Calculated properties

LiIn$_2$Si$_2$N$_5$ (space group P2$_1$) by DFT (r2SCAN) => magnetic moment per formula unit 0.00 μB
intermetallic IrCo$_2$Cu$_2$Al (space group Imm2) by vdW-DF (remark: another spin order may be lower) => total magnetic moment per formula unit 2.97 μB